DFT results

With r2SCAN, we obtain for In5AlN6 [P3m1, no. 156] a density ρ of 6.441 g cm⁻³, a mean distance to the closest neighbouring atom of 2.087 angstrom, a lattice parameter a of 3.470 angstrom, a lattice constant c of 16.93 angstrom and a N-site bond length averaged over the 4 nearest neighbours of 2.124 angstrom. With r2SCAN+rVV10, we obtain for Rb2NaCa4CuI12 [C2/m] a density ρ of 3.85 g cm⁻³ and an E_coh of 3.25 eV/atom. Calculations on a-ITO (Sn:In = 60:40) with r2SCAN+rVV10 (remark: a learned potential made the glass) yield a density ρ of 6.66 g cm⁻³. With r2SCAN, we obtain for YSc2Ga2N5 [I4/mmm, no. 139] a density ρ of 5.569 g cm⁻³, a mean distance to the closest neighbouring atom of 2.145 angstrom, a lattice parameter a of 3.218 angstrom, a lattice constant c of 22.36 angstrom and a Ga-site bond length averaged over the 6 nearest neighbours of 2.258 angstrom.